First-principles data

According to r2SCAN, Ba$_{2}$Ga$_{6}$O$_{11}$ in Pnnm, orthorhombic has an electron density-of-states effective mass of 0.34 m_0, a conduction-band effective DOS at 300 K of 5e+18 cm^-3, a splitting between the lowest and second-lowest conduction bands of 0.27 eV, an effective hole mass of 13 m_0, a hole density-of-states effective mass of 11 m_0 and a VB effective density of states at 300 K of 9.1e+20 cm^-3.